Calculated properties

Task: estimate the r²SCAN+rVV10 result for NpSb2O6 (C2/m).
Answer: net moment per formula unit 0.00 μB

Q: What does PBE+U give for Mn2SO6 (P42/mnm)?
A: The net moment per formula unit is 0.00 μB.

Q: What does hybrid DFT (HSE06) give for rubidium hexafluorozirconate (Rb2ZrF6) (P-3m1)?
A: The net moment per formula unit is 0.00 μB.

Task: estimate the PBEsol+SOC result for CoBa2I6 (C2/m) (remark: another spin order may be lower).
Answer: net moment per formula unit 2.94 μB

Task: estimate the DFT-PBE result for CrPO2S2 (Cmmm) (remark: another spin order may be lower).
Answer: net moment per formula unit 3.05 μB

Q: What does r²SCAN+rVV10 give for SrCoOSe (P63mc)?
A: The net moment per formula unit is 0.00 μB.

Q: What does DFT (r2SCAN) give for GdCo2SiP (I4mm)?
A: The net moment per formula unit is 8.37 μB.

Q: What does DFT (r2SCAN) give for K5GdO4 (Pmmn) (remark: the magnetic order is undecided)?
A: The net moment per formula unit is 7.0 μB.

Q: What does hybrid DFT (HSE06) give for LiZrPtIn (F-43m)?
A: The net moment per formula unit is 0.00 μB.

Task: estimate the r²SCAN+rVV10 result for BiGaS3 (Cm).
Answer: net moment per formula unit 0.00 μB

Task: estimate the optB86b-vdW result for HgCr2Se4 (Fd-3m).
Answer: net moment per formula unit 6.00 μB

Task: estimate the DFT-PBEsol result for TiWCo4 (Pmma) (remark: another spin order may be lower).
Answer: net moment per formula unit 1.28 μB

Task: estimate the DFT-PBEsol result for Ti3Rh6Fe2Co (C2/m) (remark: another spin order may be lower).
Answer: net moment per formula unit 4.49 μB

Task: estimate the revTPSS result for filled skutterudite CaFe4Sb12.
Answer: net moment per formula unit 1.95 μB

Q: What does DFT (r2SCAN) give for LiMg2AlO4 (Cmmm)?
A: The net moment per formula unit is 0.00 μB.

Task: estimate the PBE+U result for Eu2Ni3Ge2 (Pmma) (remark: another spin order may be lower).
Answer: net moment per formula unit 14.46 μB